Calculated properties

Crystal, Symmetry, Theory, Remark, Result
silicon(IV) oxide, "R32, no. 155", Vashishta (force field), -, "volume of the unit cell (hexagonal axes, Z = 9) 420.9 Å³"
BST 50/50, "Fm-3m, no. 225", r2SCAN, -, volume of the unit cell (40 atoms) 495.8 Å³
InGa₃P₃Sb, "P3m1, no. 156", r2SCAN+rVV10, -, volume of the unit cell 187.4 Å³; number of atoms in the cell 8
monoclinic molybdenum(IV) oxide, -, PBE0, -, volume of the unit cell (12 atoms) 131.0 Å³
2H-TaS2, P63/mmc, PBE+D3(BJ), -, volume of the unit cell 113.5 Å³; number of atoms in the cell 6
Pt₂Al₃, "P-3m1, no. 164", "MACE-MPA-0 (a learned potential that was trained on PBE), at its own relaxed structure and not DFT's", -, volume of the unit cell (5 atoms) 80.80 Å³; volume per atom 16.16 Å³
alpha-cristobalite-like carbon dioxide, -, PBE, -, volume of the unit cell 93.58 Å³; number of formula units Z 4; volume per atom 7.798 Å³
hafnium titanate, "P-4m2, no. 115", PBE, -, volume of the unit cell 64.71 Å³; number of atoms in the cell 6
21R-carborundum, -, PET-MAD-S 1.6 (machine-learned potential), -, "volume of the unit cell (hexagonal axes, Z = 21) 434.8 Å³"
SrMgSb, "I4/mmm, no. 139", r2SCAN, -, volume of the unit cell (Z = 4) 356.6 Å³
CuAu-ordered GaAlAs₂, "P-4m2, no. 115", LAK, -, volume of the unit cell 94.95 Å³; number of formula units Z 1
LaNiGeH, "Cc, no. 9", PBE, -, volume of the unit cell (Z = 4) 263.4 Å³
CsIF, I4/mmm, PET-MAD-S 1.6 (machine-learned potential), -, volume of the unit cell 412.6 Å³; number of atoms in the cell 12
α-Cu₇PSe₆, -, r2SCAN, -, volume of the unit cell (56 atoms) 1031 Å³
monoclinic InSe, C2/m, PBEsol+D3, -, volume of the unit cell 200.9 Å³; number of atoms in the cell 8; volume per atom 25.12 Å³
MnAgTl₂Te₄, "I-42m, no. 121", HSE06, -, volume of the unit cell (16 atoms) 581.5 Å³; volume per atom 36.35 Å³
CoMgZn₃O₅, "Imm2, no. 44", PBE, -, volume of the unit cell 199.3 Å³; number of formula units Z 2; volume per atom 9.963 Å³
Nb₂Sn, "Fmmm, no. 69", AM05, -, volume of the unit cell (12 atoms) 225.0 Å³; volume per atom 18.75 Å³
Mn₃FeV₂Al₂, "Fmmm, no. 69", optPBE-vdW, doubtful, volume of the unit cell 388.2 Å³; number of formula units Z 4
CsBa₃Ga₅Se₁₀Cl₂, "P1, no. 1", r2SCAN+rVV10, -, volume of the unit cell (21 atoms) 594.3 Å³
CaMgPb, Pnma, r2SCAN, -, volume of the unit cell (Z = 4) 333.0 Å³
Ti₄NbC₃N₂, "C2/m, no. 12", r2SCAN, -, volume of the unit cell (20 atoms) 202.2 Å³
indium(II) sulfide, "P6₃/mmc, no. 194", vdW-DF-cx, -, volume of the unit cell (Z = 4) 212.5 Å³
NaTlCdCl₆, "P-31c, no. 163", r2SCAN+rVV10, -, volume of the unit cell 462.1 Å³; number of atoms in the cell 18
1T-platinum(IV) selenide, "P-3m1, no. 164", r2SCAN+rVV10, doubtful: it relaxed to a cell whose proportions differ from the given one's by over 8%, volume of the unit cell 63.67 Å³; number of atoms in the cell 3; volume per atom 21.22 Å³
Sc₃Au₂Sn₃, "P-62m, no. 189", PET-OMat-S (machine-learned potential), -, volume of the unit cell 173.8 Å³; number of atoms in the cell 8; volume per atom 21.72 Å³
In₂Al₂AsBi₃, "P-4m2, no. 115", PET-OMAD-S (machine-learned potential), -, volume of the unit cell (Z = 1) 257.2 Å³
Ca4SO3, Pm-3m, PBE, -, volume of the unit cell (Z = 1) 134.2 Å³
Pb3In2Zn2P4, P-3m1, r2SCAN, -, volume of the unit cell (Z = 1) 254.4 Å³
WHfS₄, "P-6m2, no. 187", PBE+D3(BJ), -, volume of the unit cell 115.3 Å³; number of atoms in the cell 6
MnCuSb2, P-3m1, r2SCAN, -, volume of the unit cell (4 atoms) 80.88 Å³; volume per atom 20.22 Å³
Mg₂CdZn₂O₅, "I-4m2, no. 119", PBEsol, -, volume of the unit cell 252.8 Å³; number of formula units Z 2; volume per atom 12.64 Å³